crystal & symmetry & method & result \\
\hline
Sr2Zn2In2GaPb3 & C2 & rev-vdW-DF2 & volume of the unit cell (Z = 2) 577.4 Å³ \\
face-centered cubic cobalt & - & PBE & volume of the unit cell (4 atoms) 43.79 Å³ \\
RhPtAl2 & Pmmm & mBEEF & volume of the unit cell (Z = 1) 54.05 Å³ \\
RbNaMg2F6 & I4mm & r2SCAN & volume of the unit cell 254.4 Å³; number of formula units Z 2 \\
Pt3Ni2Ge2Si3 & Cmmm & PBE+D3(BJ) & volume of the unit cell 291.2 Å³; number of formula units Z 2; volume per atom 14.56 Å³ \\
C16H15NO4 & P-1, no. 2 & r2SCAN+rVV10 & volume of the unit cell (Z = 2) 634.3 Å³ \\
Ba3SrY8Cu4O20 & Pm, no. 6 & r2SCAN+U & volume of the unit cell 489.2 Å³; number of formula units Z 1 \\
Ag3Cu3SnSb & Pmm2, no. 25 & PBEsol & volume of the unit cell 131.1 Å³; number of formula units Z 1; volume per atom 16.39 Å³ \\
PdV & Pm-3m, no. 221 & PET-OMat-S (machine-learned potential) & volume of the unit cell (Z = 1) 30.27 Å³ \\
ZrSSe & P6_3mc, no. 186 & r2SCAN+D3(BJ) & volume of the unit cell 146.4 Å³; number of formula units Z 2 \\
Bi2MnFeO6 & R3, no. 146 & PBEsol & volume of the unit cell (hexagonal axes) 350.5 Å³; number of formula units Z 3; volume per atom 11.68 Å³ \\
AgCrZrSe4 & P2/m, no. 10 & PBEsol & volume of the unit cell (Z = 1) 157.3 Å³ \\
MgHgTe2 & P3m1, no. 156 & PBEsol & volume of the unit cell 272.2 Å³; number of formula units Z 2; volume per atom 34.03 Å³ \\
Ba2HgO3 & C2/c, no. 15 & PBEsol & volume of the unit cell (Z = 8) 910.1 Å³ \\
wurtzite-stannite Cu2CdSiS4 & - & r2SCAN+rVV10 & volume of the unit cell 302.1 Å³; number of formula units Z 2 \\
Sr4OI6 & P63mc & r2SCAN+rVV10 & volume of the unit cell 765.2 Å³; number of formula units Z 2 \\